First-principles data

Crystal	Space group	Theory	Unit cell volume (10 atoms) [Å³]
Ca2ZrIr4Ga3	P-4m2	r²SCAN	190.3